r2SCAN meta-GGA predicts that SrAg3In4 (P4/mmm) has a zz component of the Sr electric-field-gradient tensor in its principal axis system of 3.88 ×10²¹ V/m², a Sr-site field-gradient asymmetry parameter of 0.00, a magnitude of C$_Q$(Sr) of 28.6 MHz, a Sr NQR frequency ν$_{NQR}$ (highest line) of 4.77 MHz, a zz component of the In electric-field-gradient tensor in its principal axis system of 3.06 ×10²¹ V/m² and an In-site field-gradient asymmetry parameter of 0.89. r2SCAN meta-GGA gives ErRuGa3 (Pm-3m) a zz component of the Ru electric-field-gradient tensor in its principal axis system of 2.91 ×10²¹ V/m², a Ru-site field-gradient asymmetry parameter of 0.00, a magnitude of C$_Q$(Ru) of 32.4 MHz and a Ru NQR frequency ν$_{NQR}$ (highest line) of 9.71 MHz. r2SCAN meta-GGA gives Y$_2$MgSn$_2$ (P4/mbm) a zz component of the Y electric-field-gradient tensor in its principal axis system of 2.77 ×10²¹ V/m², an Y-site field-gradient asymmetry parameter of 0.89, a zz component of the Mg electric-field-gradient tensor in its principal axis system of -0.10 ×10²¹ V/m², a Mg-site field-gradient asymmetry parameter of 0.00, a magnitude of C$_Q$(Mg) of 0.459 MHz and a Mg NQR frequency ν$_{NQR}$ (highest line) of 0.138 MHz. r²SCAN+rVV10 predicts that ordered Cs$_{0.5}$Na$_{0.5}$BaCl$_3$ (R3) has a zz component of the Cs electric-field-gradient tensor in its principal axis system of 6.68 ×10²¹ V/m², a Cs-site field-gradient asymmetry parameter of 0.00, a magnitude of C$_Q$(Cs) of 0.554 MHz, a Cs NQR frequency ν$_{NQR}$ (highest line) of 0.119 MHz, a zz component of the Na electric-field-gradient tensor in its principal axis system of 0.019 ×10²¹ V/m² and a Na-site field-gradient asymmetry parameter of 0.00. r2SCAN meta-GGA gives CsLiAmO$_3$ (Cmcm) a zz component of the Cs electric-field-gradient tensor in its principal axis system of 10.5 ×10²¹ V/m², a Cs-site field-gradient asymmetry parameter of 0.36, a magnitude of C$_Q$(Cs) of 0.871 MHz, a Cs NQR frequency ν$_{NQR}$ (highest line) of 0.184 MHz, a zz component of the Li electric-field-gradient tensor in its principal axis system of 0.15 ×10²¹ V/m² and a Li-site field-gradient asymmetry parameter of 0.63. r2SCAN meta-GGA predicts that La$_2$CrO$_2$Se$_2$ (P$\bar{1}$) has a zz component of the Se electric-field-gradient tensor in its principal axis system of -4.70 ×10²¹ V/m² and a Se-site field-gradient asymmetry parameter of 0.77. r2SCAN meta-GGA gives Ti5Mn4In (P4/mmm) a zz component of the In electric-field-gradient tensor in its principal axis system of -1.94 ×10²¹ V/m², an In-site field-gradient asymmetry parameter of 0.00, a magnitude of C$_Q$(In) of 36.2 MHz and an In NQR frequency ν$_{NQR}$ (highest line) of 6.04 MHz. r2SCAN meta-GGA predicts that CsOsRhP$_2$ (I$\bar{4}$m2) has a zz component of the P electric-field-gradient tensor in its principal axis system of -3.99 ×10²¹ V/m² and a P-site field-gradient asymmetry parameter of 0.74. r2SCAN meta-GGA gives Sr$_2$ScAg$_3$Sn$_4$ (P$\bar{4}$m2) a zz component of the Sr electric-field-gradient tensor in its principal axis system of 2.39 ×10²¹ V/m², a Sr-site field-gradient asymmetry parameter of 0.58, a magnitude of C$_Q$(Sr) of 17.6 MHz, a Sr NQR frequency ν$_{NQR}$ (highest line) of 2.86 MHz, a zz component of the Sc electric-field-gradient tensor in its principal axis system of -1.10 ×10²¹ V/m² and a Sc-site field-gradient asymmetry parameter of 0.00. r2SCAN meta-GGA gives Tl$_3$HoAs$_2$O$_6$ (P$\bar{3}$m1) a zz component of the As electric-field-gradient tensor in its principal axis system of -24.4 ×10²¹ V/m², an As-site field-gradient asymmetry parameter of 0.00, a magnitude of C$_Q$(As) of 184 MHz, an As NQR frequency ν$_{NQR}$ (highest line) of 91.9 MHz, a zz component of the O electric-field-gradient tensor in its principal axis system of 8.64 ×10²¹ V/m² and an O-site field-gradient asymmetry parameter of 0.05. r2SCAN meta-GGA predicts that K$_4$CaUSi$_4$O$_{14}$ (P$\bar{4}$n2) has a zz component of the Si electric-field-gradient tensor in its principal axis system of -3.88 ×10²¹ V/m² and a Si-site field-gradient asymmetry parameter of 0.53. r²SCAN+U gives LiCrGeO4 (Imma) a zz component of the Li electric-field-gradient tensor in its principal axis system of -0.027 ×10²¹ V/m², a Li-site field-gradient asymmetry parameter of 0.31, a magnitude of C$_Q$(Li) of 0.026 MHz, a Li NQR frequency ν$_{NQR}$ (highest line) of 0.013 MHz, a zz component of the Cr electric-field-gradient tensor in its principal axis system of 2.48 ×10²¹ V/m² and a Cr-site field-gradient asymmetry parameter of 0.63. r²SCAN+U gives rhodonite (CaMn$_4$Si$_5$O$_{15}$) a zz component of the Ca electric-field-gradient tensor in its principal axis system of -3.49 ×10²¹ V/m², a Ca-site field-gradient asymmetry parameter of 0.50, a magnitude of C$_Q$(Ca) of 3.44 MHz and a Ca NQR frequency ν$_{NQR}$ (highest line) of 0.718 MHz. r2SCAN meta-GGA predicts that La$_2$Ni$_2$Ge$_2$C (C2/m) has a zz component of the La electric-field-gradient tensor in its principal axis system of 7.04 ×10²¹ V/m², a La-site field-gradient asymmetry parameter of 0.71, a magnitude of C$_Q$(La) of 35.1 MHz, a La NQR frequency ν$_{NQR}$ (highest line) of 7.11 MHz, a zz component of the Ni electric-field-gradient tensor in its principal axis system of 2.70 ×10²¹ V/m² and a Ni-site field-gradient asymmetry parameter of 0.54. r2SCAN meta-GGA predicts that Fe3Cu (Cmmm) has a zz component of the Cu electric-field-gradient tensor in its principal axis system of 1.80 ×10²¹ V/m², a Cu-site field-gradient asymmetry parameter of 0.19, a magnitude of C$_Q$(Cu) of 9.57 MHz and a Cu NQR frequency ν$_{NQR}$ (highest line) of 4.81 MHz. r2SCAN meta-GGA gives ZnCrTeO6 (P-31c) a zz component of the Zn electric-field-gradient tensor in its principal axis system of -2.69 ×10²¹ V/m², a Zn-site field-gradient asymmetry parameter of 0.94, a magnitude of C$_Q$(Zn) of 7.93 MHz, a Zn NQR frequency ν$_{NQR}$ (highest line) of 2.12 MHz, a zz component of the Cr electric-field-gradient tensor in its principal axis system of -7.02 ×10²¹ V/m² and a Cr-site field-gradient asymmetry parameter of 0.11. r2SCAN meta-GGA gives ScCo$_6$Si$_4$ (P$\bar{6}$m2) a zz component of the Sc electric-field-gradient tensor in its principal axis system of -2.24 ×10²¹ V/m², a Sc-site field-gradient asymmetry parameter of 0.00, a magnitude of C$_Q$(Sc) of 11.9 MHz and a Sc NQR frequency ν$_{NQR}$ (highest line) of 2.55 MHz. r²SCAN+rVV10 predicts that C$_6$H$_4$BrNO$_2$Pb (C2/c) has a zz component of the N electric-field-gradient tensor in its principal axis system of -6.31 ×10²¹ V/m², a N-site field-gradient asymmetry parameter of 0.21, a magnitude of C$_Q$(N) of 3.12 MHz, a N NQR frequency ν$_{NQR}$ (highest line) of 2.50 MHz, a zz component of the Pb electric-field-gradient tensor in its principal axis system of -11.4 ×10²¹ V/m² and a Pb-site field-gradient asymmetry parameter of 0.63. r2SCAN meta-GGA predicts that Fe$_5$Co$_6$Si (Immm) has a zz component of the Si electric-field-gradient tensor in its principal axis system of -0.19 ×10²¹ V/m² and a Si-site field-gradient asymmetry parameter of 0.62. r2SCAN meta-GGA predicts that SrSiN2 (I-42d) has a zz component of the Sr electric-field-gradient tensor in its principal axis system of 7.24 ×10²¹ V/m², a Sr-site field-gradient asymmetry parameter of 0.00, a magnitude of C$_Q$(Sr) of 53.4 MHz, a Sr NQR frequency ν$_{NQR}$ (highest line) of 8.90 MHz, a zz component of the Si electric-field-gradient tensor in its principal axis system of 1.52 ×10²¹ V/m² and a Si-site field-gradient asymmetry parameter of 0.00. r2SCAN meta-GGA gives orthorhombic perovskite TbRhO$_3$ a zz component of the Rh electric-field-gradient tensor in its principal axis system of -3.68 ×10²¹ V/m² and a Rh-site field-gradient asymmetry parameter of 0.77. r²SCAN+U predicts that CsCrPuCl6 (C2) has a zz component of the Cs electric-field-gradient tensor in its principal axis system of -4.64 ×10²¹ V/m², a Cs-site field-gradient asymmetry parameter of 0.18, a magnitude of C$_Q$(Cs) of 0.385 MHz, a Cs NQR frequency ν$_{NQR}$ (highest line) of 0.082 MHz, a zz component of the Cr electric-field-gradient tensor in its principal axis system of -6.35 ×10²¹ V/m² and a Cr-site field-gradient asymmetry parameter of 0.01. r²SCAN+rVV10 predicts that RbCdAuSe$_2$ (Cmme) has a zz component of the Se electric-field-gradient tensor in its principal axis system of -9.48 ×10²¹ V/m² and a Se-site field-gradient asymmetry parameter of 0.98. r2SCAN meta-GGA predicts that LaRu$_2$Sb$_2$ (I4/mmm) has a zz component of the La electric-field-gradient tensor in its principal axis system of -6.18 ×10²¹ V/m², a La-site field-gradient asymmetry parameter of 0.00, a magnitude of C$_Q$(La) of 30.8 MHz, a La NQR frequency ν$_{NQR}$ (highest line) of 6.60 MHz, a zz component of the Ru electric-field-gradient tensor in its principal axis system of -2.13 ×10²¹ V/m² and a Ru-site field-gradient asymmetry parameter of 0.00.